Simulation summary

r²SCAN+rVV10 with HSE06 band edges gives a WSi₂N₄/HfSe₃ van der Waals heterostructure a conduction-band edge of WSi₂N₄ above that of HfSe₃ of 1.660 eV.
r²SCAN+rVV10 with HSE06 band edges predicts that a Ca(OH)₂/HfS₂ van der Waals heterostructure has a conduction-band edge of Ca(OH)₂ above that of HfS₂ of 3.82 eV.
r²SCAN+rVV10 with HSE06 band edges gives a Bi₂Te₃/antimonene van der Waals heterostructure (remark: unreliable, as it has next to no gap) a conduction-band edge of Bi₂Te₃ above that of antimonene of -1.54 eV.
r²SCAN+rVV10 with HSE06 band edges predicts that a MoₓW₁₋ₓS₂ (x = 0.5)/HfS₂ van der Waals heterostructure has a conduction-band edge of Mo₀.₅W₀.₅S₂ above that of HfS₂ of 0.842 eV.
r²SCAN+rVV10 with HSE06 band edges predicts that a CdBr₂/WTeSe van der Waals heterostructure has a conduction-band edge of CdBr₂ above that of WTeSe of 0.386 eV.
r²SCAN+rVV10 with HSE06 band edges predicts that a ScOBr/SnSe van der Waals heterostructure has a conduction-band edge of ScOBr above that of SnSe of -0.121 eV.